Formula  Symmetry  Functional  Result
PdFeSi  P4/nmm  DFT (r2SCAN)  interband ε2 (3 eV) 14; interband ε2 (5 eV) 9.3
ZnTa₄Si  I422  DFT (r2SCAN)  interband ε2 (0.5 eV) 43; interband ε2 (0.75 eV) 30; interband ε2 (1 eV) 28; interband ε2 (1.25 eV) 25; interband ε2 (1.5 eV) 24; interband ε2 (2 eV) 22
Sn₃Ni₂Mg₃  Cmcm  DFT (r2SCAN)  interband ε2 (3 eV) 17; interband ε2 (5 eV) 6.7
AlCuLa  C2/m  DFT (r2SCAN)  interband ε2 (3 eV) 12; interband ε2 (5 eV) 7.0
Li₅Si₂As₄  C2/m  DFT (r2SCAN)  interband ε2 (0.5 eV) 0.50; interband ε2 (0.75 eV) 0.47; interband ε2 (1 eV) 0.78; interband ε2 (1.25 eV) 0.64; interband ε2 (1.5 eV) 0.44; interband ε2 (2 eV) 0.45
Ba2AuZn4Ga3  P-4m2  DFT (r2SCAN)  interband ε2 (0.5 eV) 75; interband ε2 (0.75 eV) 44; interband ε2 (1 eV) 35; interband ε2 (1.25 eV) 27; interband ε2 (1.5 eV) 21; interband ε2 (2 eV) 20
SnMg₂SrGe  I4mm  DFT (r2SCAN)  interband ε2 (0.5 eV) 15; interband ε2 (0.75 eV) 8.3; interband ε2 (1 eV) 8.2; interband ε2 (1.25 eV) 9.3; interband ε2 (1.5 eV) 19; interband ε2 (2 eV) 18
La3Au2Zn3  Cmcm  DFT (r2SCAN)  interband ε2 (3 eV) 7.2; interband ε2 (5 eV) 7.4